[r2SCAN+rVV10] tetragonal InGaTeO6 in P42nm: cell volume V (Z = 2) = 202.5 Å³, volume per atom = 11.25 Å³
[GGA-PBE] hexagonal LuCo3Si2 in P6/mmm: unit cell volume = 79.98 Å³, number of atoms in the cell = 6
[MACE-MPA-0 (machine-learned potential)] orthorhombic SiGe3C in Imm2: unit cell volume = 349.6 Å³, number of formula units Z = 4
[r²SCAN] tetragonal MgPd6Sb in P4/mmm: cell volume = 125.4 Å³, number of atoms in the cell = 8
[r²SCAN] rhombohedral CaHf3N4 in R-3m: unit cell volume (hexagonal axes) = 293.5 Å³, number of formula units Z = 3, volume per atom = 12.23 Å³
[r²SCAN] trigonal Pb2SeTe in P3m1: volume of the conventional unit cell = 161.0 Å³, number of formula units Z = 1
[PET-OMat-S (machine-learned potential)] orthorhombic TiPtSi2 in Pmc21: conventional cell volume (8 atoms) = 123.1 Å³
[WC] hexagonal CoCN2 in P63/mmc: cell volume = 68.49 Å³, number of atoms in the cell = 8
[PET-OMat-S (machine-learned potential)] hexagonal ZrMoN2 in P-6: unit cell volume (Z = 3) = 141.9 Å³
[r²SCAN] cubic ZrAuGa in F-43m: conventional cell volume (12 atoms) = 245.9 Å³
[PET-OMat-S (machine-learned potential)] hexagonal LaCu2 in P6/mmm: unit cell volume (3 atoms) = 62.13 Å³, volume per atom = 20.71 Å³
[r²SCAN] trigonal ZrCu2As2 in P-3m1: unit cell volume (5 atoms) = 85.60 Å³
[PET-MAD-S 1.6 (machine-learned potential)] Ti4SiPd in P-6m2: unit cell volume = 93.77 Å³, number of atoms in the cell = 6
[GGA-PBEsol] orthorhombic TiVO4 in Pnc2: conventional cell volume = 117.9 Å³, number of formula units Z = 2
[r2SCAN+U] HoFeO3 in Pnma: unit cell volume = 223.0 Å³, number of formula units Z = 4
[GGA-PBEsol] tetragonal Rb3AgBr2 in I4/mmm: volume of the conventional unit cell (12 atoms) = 500.2 Å³
[r2SCAN+D3(BJ)] body-centered cubic SeF6 (remark: doubtful: two programs disagree under rev-vdW-DF2): volume of the unit cell (Z = 2) = 209.8 Å³
[r²SCAN] GaSn2 in Fm-3m: cell volume = 319.7 Å³, number of formula units Z = 4, volume per atom = 26.64 Å³
[EAM (force field)] face-centered cubic Au: volume of the conventional unit cell (4 atoms) = 67.92 Å³, volume per atom = 16.98 Å³
[LDA] trigonal SrMg2H6 in P-31m: cell volume (Z = 1) = 111.0 Å³, volume per atom = 12.34 Å³
[r2SCAN+U+rVV10] Tl5Mn3Cl12 in P-62m: volume of the unit cell = 527.4 Å³, number of atoms in the cell = 20
[PBEsol+U] tetragonal SmRu2Si2 in I4/mmm: volume of the unit cell = 166.6 Å³, number of atoms in the cell = 10
[r²SCAN] rhombohedral NbMn6Os3 in R32: unit-cell volume (hexagonal axes, 60 atoms) = 925.8 Å³
[GGA-PBE] CaCu5-type YCo5: volume of the unit cell = 82.48 Å³, number of atoms in the cell = 6
[PET-OMat-S (machine-learned potential)] Mo2S3 in P21/m: unit cell volume = 166.6 Å³, number of atoms in the cell = 10
[r2SCAN+rVV10] Re3InAs5Te in Fmm2: unit cell volume (80 atoms) = 1434 Å³
[PBE+D3] trigonal ordered InP0.5As0.5 in P3m1: unit cell volume = 110.5 Å³, number of atoms in the cell = 4
[r²SCAN] tetragonal ordered Hf0.5Zr0.5PtGe in P-4m2: unit cell volume = 116.5 Å³, number of atoms in the cell = 6, volume per atom = 19.42 Å³
[r2SCAN+rVV10] tetragonal K10Po4Se in I4/m: volume of the unit cell = 1358 Å³, number of formula units Z = 2
[GGA-PBEsol] ScF3 in Pm-3m: unit cell volume (Z = 1) = 65.28 Å³
[r²SCAN] rhombohedral CoNi2Cu in R-3m: cell volume (hexagonal axes) = 129.3 Å³, number of formula units Z = 3
[r2SCAN+rVV10] AgCd2InS4 in Cm: volume of the conventional unit cell (Z = 2) = 394.2 Å³